Calculated properties

Formula; Space group; Case; Theory; Remark; Result
Sn3Cd3Se5Te; P3m1; -; PBEsol; -; volume per atom 24.9 Å³/atom
Li6WAs4 (lithium tungsten arsenide); P63mc; -; r2SCAN; -; "number of 5d electrons per tungsten atom in filled states 5.0; band center ε_5d − E_VBM of occupied W states -2.73 eV; number of 4s electrons per arsenic atom in filled states 1.7; band center ε_4s − E_VBM of occupied As states -10.15 eV; number of 4p electrons per arsenic atom in filled states 4.2; band center ε_4p − E_VBM of occupied As states -2.02 eV"
NaInGa2I4 (sodium indium gallium iodide); P2/m; -; r²SCAN+rVV10; -; "DOS effective mass m_d* of the conduction band 0.34 m_e; effective density of states at the conduction band edge at room temperature 5.1e+18 cm^-3; energy separation to the next conduction band 0.16 eV; hole mass 0.22 m_e; hole DOS effective mass 0.31 m_e; effective density of states at the valence band edge at room temperature 4.3e+18 cm^-3"
MoSeCl3; C2/c; -; r²SCAN+U+rVV10 shifted to the HSE06 gap; -; "calculated excess of the optical onset over the energy gap 0.06 eV; lowest photon energy with direct absorption coefficient α_dir ≥ 10 μm⁻¹ 3.05 eV; direct absorption coefficient at 589 nm 0.00 per μm; η_max of an ideal 0.5 μm thick solar cell (direct transitions only) 8.2 %"
Heusler Ni2MnSn; Fm-3m; -; r2SCAN; -; "average Bader volume of Ni 13.2 Å3; average Bader volume of Mn 11.3 Å3; average Bader volume of Sn 16.9 Å3"
GaGeS; R-3m; at 600 K; r²SCAN+rVV10; -; "median heat-carrier speed in the most thermally conductive direction 2.0 km/s; median τ of heat-carrying phonons along the κ_max direction 12 ps"
PdCu2Ga intermetallic; P4/mmm; -; MACE-MPA-0 (machine-learned potential); -; bulk modulus B_0 139 GPa
SrFe3Cr9O19; P63/mmc; -; r²SCAN+U; -; "ΔE_hull 0.0 meV per atom; density 5.10 g cm⁻³"
GaN (gallium nitride); -; -; r2SCAN; -; "average frequency weighted by the Ga partial VDOS 243 cm^-1; average frequency weighted by the N partial VDOS 600 cm^-1"
Mn4SnO8 (manganese tin oxide); C2/m; -; HSE06; not the ground state; "cell parameter a 10.24 Å; unit cell dimension b 5.600 Å; lattice parameter c 5.746 Å"
weberite-type Y3TaO7; C2221; -; r2SCAN; -; average linear TEC at T = 1300 K 5.7 ppm/°C
KAlTe2 (potassium aluminum telluride); I-42d; -; HSE06+D3; -; volume per atom 33.2 Å³/atom
langbeinite-type Cs2Ni2Mo3O12; -; -; HSE06; -; calculated band gap E_g 5.10 eV
Al2CTe; I-42d; interstitial zinc; a hydrogen-like model (on r²SCAN's band mass); a hydrogen-like estimate; "E_C − E_D 0.03 eV; depth of the defect's deepest level from the nearer band edge 0.10 eV"
Ca3Sc2Ge3O12; Ia-3d; -; r2SCAN; without LO-TO splitting; highest phonon wavenumber at q = 0 (without LO–TO splitting) 826 cm^-1
LaIrGe2; Cmcm; (001) surface, 8.7 Å film; PET-OMAD-S (machine-learned potential); -; surface energy γ 1.00 J m⁻²
Ba2Ir2In3; C2/m; -; r2SCAN; -; "Ba-5d N(E_F) per eV per Ba atom 0.33; Ir-5d N(E_F) per eV per Ir atom 0.36; In-5s N(E_F) per eV per In atom 0.037; In-5p N(E_F) per eV per In atom 0.35"
Pb3(AsO4)Br3; R3m; -; r²SCAN+rVV10; -; energy separation ΔE to the next valence band 0.00 eV
YCuO3 (yttrium copper oxide); Pbcm; neutral missing yttrium atom, Y-rich; r2SCAN; -; "formation energy before relaxation 15.60 eV; variation of the total magnetic moment 1 μ_B"
Sc2IrAl3 intermetallic; P63/mmc; -; r2SCAN; -; "real part of the dielectric function at 633 nm 0.93; imaginary relative permittivity (2nk) at 633 nm 24"
bilayer with Mo0.5W0.5S2 on top of WSe2; -; -; r²SCAN+rVV10 with HSE06 band edges; this method failed a lab check: barrier for holes; E_v(WSe2) - E_v(Mo0.5W0.5S2) 0.811 eV
C6H2KN3O7; P21/m; -; r²SCAN+rVV10; -; "average Bader volume of K 18.8 Å3; average Bader volume of C 9.0 Å3; average Bader volume of O 15.1 Å3; average Bader volume of N 7.2 Å3; average Bader volume of H 5.0 Å3"
Li2Sc2ZrSe6 (lithium scandium zirconium selenide); C2/m; -; r2SCAN; -; "b-axis hole mass m_h,b 0.35 m_e; hole effective mass along a 0.37 m_e; m_h* (⊥ ab plane) 3.4 m_e"
C; Fd-3m; interstitial Ag; r²SCAN with HSE06 band edges; -; "unpaired-electron count n_unp at a net charge of +1 0.00; unpaired-electron count n_unp at a net charge of 0 1; unpaired-electron count n_unp at a net charge of -1 0.00"
Th2N3H; P3m1; -; HSE06; -; "calculated minimum direct band gap 2.52 eV; calculated electronic band gap E_g with SOC included 2.39 eV; calculated SOC-corrected minimum direct gap 2.39 eV"
Y6BiP2Te3; P-1; neutral interstitial hydrogen, 36-atom cell; PBEsol; -; mean density of states in a window of roughly ±0.4 eV centred on E_F 0.307 states/eV per atom
MoRu3Al2 intermetallic; P4/mmm; -; r2SCAN; -; mean density of states in a window of roughly ±0.2 eV centred on E_F 0.611 states/eV per atom
Ti3Ni4As4 (titanium nickel arsenide); I-42m; -; r2SCAN; -; "electron effective mass in the ab plane 2.1 m_e; electron effective mass along c 1.0 m_e"
Y2Pd4CuAs3; P-4m2; -; r2SCAN; -; "Bader partial charge averaged over Y sites 1.82 e; Bader partial charge averaged over Pd sites -0.56 e; Bader partial charge averaged over Cu sites 0.05 e; Bader partial charge averaged over As sites -0.49 e"
C2H5ClN4; P21/c; -; r²SCAN + SOC; -; "spin-splitting energy ΔE (VB) 0.00 meV; linear spin-splitting coefficient for holes 0.00 eV Å; spin splitting Δ_CB 0.00 meV; spin-splitting parameter α of the conduction band 0.00 eV Å"
PtAu5; Cmmm; -; r2SCAN; -; "bare Drude plasma energy 7.71 eV; minimum unscreened ħω_p over polarizations 7.48 eV; Q_LSP (−ε′/ε″) at 633 nm 0.69; solar absorptance α_s (opaque) 29 %; VLT (10 nm film) 32 %; hyperbolic bandwidth 0.00 eV"
C18H8Ag3N3O3; C2/c; -; r²SCAN+rVV10; -; "hole effective mass m_h* at 33° to the [101] axis 1.6 m_e; b-axis hole mass m_h,b 2.6 m_e; hole effective mass m_h* at 19° to the [10−1] axis 5.8 m_e"